PBEsol gives Ni2AlO4 (space group Fd-3m) a unit cell volume (56 atoms) of 523.3 Å³.